Calculated properties

## KMg4P3 in R-3m
LAK results
volume of the unit cell (hexagonal axes, Z = 3): 554.6 Å³

## ZnCdSe2 in P-4m2
Stillinger-Weber (force field) results
volume of the unit cell (4 atoms): 100.4 Å³

## ordered Hf0.5Zr0.5PdGe2 in P4mm
SevenNet-0 (machine-learned potential) results
volume of the unit cell: 140.3 Å³
number of atoms in the cell: 8

## ordered Zn2PbSe2Te0.5S0.5 in Cm
HSE06 hybrid DFT results
volume of the unit cell (24 atoms): 681.8 Å³